Computed values

Within DFT-PBEsol, CaAs<sub>2</sub> (space group #63) is found to have a relative energy vs. the P21/m polymorph of 31.45 meV atom⁻¹.